## rhombohedral HfTa3C4 (R-3m, #166)
r2SCAN results
total spin moment: 0.00 μB per formula unit

## trigonal BaMg2Sb2 (P-3m1, #164)
r2SCAN results
total spin moment: 0.00 μB per formula unit

## monoclinic TaNi2Te3 (P2_1/m, #11)
PBEsol results
total spin moment: 0.00 μB per formula unit

## trigonal K2CrO2 (P-3m1, #164)
r2SCAN results
remark: another spin order may be lower
total spin moment: 3.00 μB per formula unit

## monoclinic La2TiO3S2 (Cm, #8)
r2SCAN results
total spin moment: 0.00 μB per formula unit

## 1T-lithium titanium disulfide
HSE06 results
total spin moment: 0.00 μB per formula unit

## tetragonal Ba8PbP4 (I-4, #82)
r2SCAN results
total spin moment: 2.00 μB per formula unit

## hexagonal Ni7B3 (P6_3mc, #186)
revTPSS results
total spin moment: 0.00 μB per formula unit